formula & symmetry & method & RI at 589 nm (polarization ⊥ c) & refractive index along the c axis at 589 nm \\
\hline
trigonal CaPuTiO6 & P-31c & r2SCAN shifted to the HSE06 gap & 2.42 & 2.01 \\
tetragonal Sr2Ti2SbAsOF2 & I4mm & r2SCAN shifted to the HSE06 gap & 2.38 & 3.09 \\